First-principles data

Cs3Sn2Br3Cl4 in Immm | r2SCAN+rVV10 | energy above hull: 30 meV/atom | cohesive energy: 3.23 eV/atom | density: 3.71 g/cm³ | formation energy with spin-orbit coupling: -1.643 eV/atom
AlFrPo2 in C2/c, #15 | r2SCAN+rVV10 | energy above hull: 0.0 meV/atom | density: 6.42 g/cm³ | formation energy with spin-orbit coupling: -0.645 eV/atom
Tl4USe5 in I4/m | r2SCAN+rVV10 | energy above hull: 53 meV/atom | cohesive energy: 3.61 eV/atom | density: 8.20 g/cm³ | formation energy with spin-orbit coupling: -0.686 eV/atom
NaCl3 (sodium chloride) in Pnma, #62 | DFT (r2SCAN) | energy above hull: 72 meV/atom | cohesive energy: 2.27 eV/atom | density: 2.25 g/cm³
CoCuYBaO5 in P4mm, #99 | r2SCAN+U | energy above hull: 0.0 meV/atom | density: 6.23 g/cm³
LaAcPa2O8 (lanthanum actinium protactinium oxide) in I-4m2, #119 | DFT (r2SCAN) | energy above hull: 50 meV/atom | cohesive energy: 7.49 eV/atom | density: 9.19 g/cm³ | formation energy with spin-orbit coupling: -3.927 eV/atom
TlAlP4O12 in C2/m | DFT (r2SCAN) | energy above hull: 0.0 meV/atom | cohesive energy: 5.36 eV/atom | density: 3.52 g/cm³ | formation energy with spin-orbit coupling: -2.388 eV/atom
SrIrF6 (strontium iridium fluoride) in R-3, #148 | DFT (r2SCAN) | energy above hull: 34 meV/atom | cohesive energy: 4.42 eV/atom | density: 5.12 g/cm³ | formation energy with spin-orbit coupling: -2.681 eV/atom
Sm3MnGaS7 (samarium manganese gallium sulfide) in P63, #173 | DFT (r2SCAN) (remark: 4f levels left out) | energy above hull: 0.0 meV/atom | density: 5.12 g/cm³ | net moment without 4f moments: 0.00 μB per formula unit
Rb3PdF5 in P4/mbm | DFT (r2SCAN) | energy above hull: 8 meV/atom | cohesive energy: 3.67 eV/atom | density: 4.32 g/cm³
K4ZnU3N8 (potassium zinc uranium nitride) in R-3m, #166 | DFT (r2SCAN) | energy above hull: 69 meV/atom | cohesive energy: 4.63 eV/atom | density: 6.69 g/cm³ | formation energy with spin-orbit coupling: -0.949 eV/atom
Ac2NiSnO6 (actinium nickel tin oxide) in P21/c, #14 | r2SCAN+U | energy above hull: 0.0 meV/atom | density: 8.95 g/cm³ | formation energy with spin-orbit coupling: -2.773 eV/atom
ordered K2CuSb0.5As0.5 in Amm2, #38 | r2SCAN+rVV10 | energy above hull: 12 meV/atom | cohesive energy: 2.65 eV/atom | density: 3.38 g/cm³ | formation energy with spin-orbit coupling: -0.420 eV/atom
CaMnP2O7 in P21/c | r2SCAN+U | energy above hull: 18 meV/atom | density: 3.33 g/cm³
LaNiF7 (lanthanum nickel fluoride) in P21/c, #14 | r2SCAN+U | energy above hull: 0.0 meV/atom | density: 4.32 g/cm³
FeV4O12 (iron vanadium oxide) in P1, #1 | r2SCAN+U | energy above hull: 107 meV/atom | density: 3.17 g/cm³
CeAuIn in P-62m | DFT (r2SCAN) (remark: One compound that might be among its lowest competing phases, Ce2Au3In5 (space group Pnma, with 80 atoms in its primitive cell), went uncalculated, so the energy above the hull may be too low) | energy above hull: 0.0 meV/atom
ordered In0.5Ga0.5N in Pmc21, #26 | DFT (r2SCAN) | energy above hull: 33 meV/atom | cohesive energy: 4.05 eV/atom | density: 6.61 g/cm³
Pb2CdSnCl8 (lead cadmium tin chloride) in P2/m, #10 | r2SCAN+rVV10 | energy above hull: 68 meV/atom | cohesive energy: 3.12 eV/atom | density: 4.39 g/cm³ | formation energy with spin-orbit coupling: -1.270 eV/atom
LiBH4 in Pnma, #62 | DFT (r2SCAN) | energy above hull: 0.0 meV/atom | cohesive energy: 3.23 eV/atom | density: 0.70 g/cm³; vs expt.: density 660 kg/m³, or 0.66 g/cm³ (298 K)
ZnWN2 (zinc tungsten nitride) in P63/mmc, #194 | DFT (r2SCAN) | energy above hull: 35 meV/atom | cohesive energy: 5.17 eV/atom | density: 11.71 g/cm³ | formation energy with spin-orbit coupling: -0.396 eV/atom
Ni2Fe3CrP6O24 in R3, #146 | r2SCAN+U | energy above hull: 42 meV/atom | density: 3.54 g/cm³
ferroelectric NaNO2 | DFT (r2SCAN) | energy above hull: 29 meV/atom | cohesive energy: 3.82 eV/atom | density: 2.21 g/cm³; vs expt.: density 2.168 g/cm³ (body-centered orthorhombic)
Li2TcF6 (lithium technetium fluoride) in P42/mnm, #136 | DFT (r2SCAN) | energy above hull: 0.0 meV/atom | cohesive energy: 4.47 eV/atom | density: 3.82 g/cm³